Within evGW0@r²SCAN, VSc2AsO8 (space group Amm2) ((001)-plane biaxial strain: +2.25%, cell clamped out of plane) is found to have a strong-absorption edge at α = 10 × 10⁴ cm⁻¹ of 6.680 eV, a reflectivity at 589 nm of 8.636 %, a real part of the complex refractive index at 589 nm of 1.832, an extinction coefficient κ (λ = 589 nm) of 0.000, a real part of the complex refractive index at 193 nm of 2.392 and an extinction coefficient κ (λ = 193 nm) of 0.056.
Within GGA-PBEsol, ZnCd3S4 (space group Pm) is found to have a strong-absorption edge at α = 10 × 10⁴ cm⁻¹ of 2.988 eV, a reflectivity at 589 nm of 21.60 %, a real part of the complex refractive index at 589 nm of 2.713, an extinction coefficient κ (λ = 589 nm) of 0.236, a real part of the complex refractive index at 193 nm of 2.468 and an extinction coefficient κ (λ = 193 nm) of 1.763.
Within MN15-L, Li4CdN2 (space group C2/m) (-1.2% biaxial strain in the (0001) plane) is found to have a strong-absorption edge at α = 10 × 10⁴ cm⁻¹ of 2.174 eV, a reflectivity at 589 nm of 29.42 %, a real part of the complex refractive index at 589 nm of 3.319, a real part of the complex refractive index at 193 nm of 1.348 and an extinction coefficient κ (λ = 193 nm) of 1.133.